## Zn₂HgCdSe₄ (#156)
PBEsol results
cell volume V: 202.8 Å³
number of formula units Z: 1
volume per atom: 25.35 Å³

## MgV2O4 (Ama2)
r²SCAN+U results
unit cell volume (28 atoms): 269.9 Å³

## Lu4Al3GaC4 (Cm)
PET-MAD-S 1.6 (machine-learned potential) results
cell volume: 362.5 Å³
number of formula units Z: 2

## Ga6PSb5 (C2)
HSE06 results
cell volume V: 655.1 Å³
number of formula units Z: 2